Simulation summary

Crystal, Space group, Functional, Remark, Ratio of the best direction's lattice thermal conductivity to the worst's at 300 K by the Boltzmann equation in r2SCAN+U, Lattice thermal conductivity in its worst direction at 300 K by the Boltzmann equation in r2SCAN+U [W/(m K)], Mean lattice thermal conductivity in r2SCAN+U at 300 K [W/(m K)]
zincochromite (ZnCr2O4), -, Boltzmann equation in r2SCAN+U, without scattering by spins, 1.00, 46.54, 46.5
FeSbO4, Pbcn, Boltzmann equation in r2SCAN+U, without scattering by spins, 1.16, 7.67, 8.20